Computed values

r2SCAN+rVV10 run on (11-20)-oriented W(N3)6 surface [P-3] (remark: perhaps lowered by a distortion) finished: surface energy = 0.12 J/m^2
r²SCAN run on Zr2N [P-3m1] finished: R(450 nm) = 44 %, R(550 nm) = 47 %, R(633 nm) = 51 %, R(650 nm) = 50 %
r²SCAN run on (001)-oriented Ca5MgIn6 surface [Immm], terminated by Ca over CaIn2 finished: surface energy = 0.65 J/m^2
v2-sregTM run on Zr2AgZn6 [P6/mmm], neutral Zr-on-Zn antisite defect, 27-atom supercell finished: density of states N(E) averaged over approximately EF ± 0.4 eV = 0.540 states/eV per atom
HSE06 run on Mn2GaC MAX phase [P63/mmc] finished: heat of formation = 0.14 eV/atom
r²SCAN run on Mg6Bi2PN [Fm-3m] finished: bulk modulus under hydrostatic loading = 65.4 GPa
r2SCAN+rVV10 run on MoAl5 [R-3c], As substituting for Al (next to 9 Al and 3 Mo), 1 in 40 finished: substitution energy E_sub = 1.20 eV
r²SCAN run on Sr2Ni2In [Cmmm] finished: n(Ni 3d) per atom summed over filled states = 9.0, centre of gravity of the occupied Ni 3d states with respect to the Fermi energy = -1.55 eV, n(In 5s) per atom summed over filled states = 1.6, centre of gravity of the occupied In 5s states with respect to the Fermi energy = -5.35 eV, n(In 5p) per atom summed over filled states = 2.6, centre of gravity of the occupied In 5p states with respect to the Fermi energy = -1.54 eV
r²SCAN run on ZnZrO3 [R-3c] finished: me* in the ab plane = 0.40 m_0, me* along c = 0.90 m_0
r²SCAN run on SrYCuSe2S [Cmcm] finished: √⟨u²⟩ per Cartesian component for Sr at 0 K = 0.047 Å, √⟨u²⟩ per Cartesian component for Y at 0 K = 0.040 Å, √⟨u²⟩ per Cartesian component for Cu at 0 K = 0.052 Å, √⟨u²⟩ per Cartesian component for Se at 0 K = 0.042 Å, √⟨u²⟩ per Cartesian component for S at 0 K = 0.050 Å
r²SCAN run on W2O3(PO4)2 [Pnma] finished: optical permittivity ε_opt = 3.58, ionic dielectric constant = 8.02, refraction index = 1.89, Δn = 0.086, optical reflectivity at photon energies below Eg = 0.095, electronic polarizability = 21.9 Å³ per formula unit
optB88-vdW run on (110)-oriented SrHfPd2 surface [P4/mmm], thickness t = 4.8 Å (remark: doubtful: it includes the strain energy of another functional's geometry) finished: surface energy = 1.09 J/m^2